Calculated properties

* ZnHg3S4 (space group P-43m): DFT-PBEsol unit cell volume (8 atoms) 190.7 Å³
* RbMg2BO3F2 (space group R32): SevenNet-l3i5 (machine-learned potential) unit cell volume (hexagonal axes) 488.0 Å³, number of formula units Z 3, volume per atom 18.07 Å³
* Ti<sub>2</sub>N<sub>2</sub>O (space group Cmc2<sub>1</sub>): DFT-PBEsol unit cell volume (20 atoms) 324.7 Å³, volume per atom 16.24 Å³
* NdMoN<sub>3</sub> (space group R3c): DFT-r2SCAN unit cell volume (hexagonal axes, 30 atoms) 384.6 Å³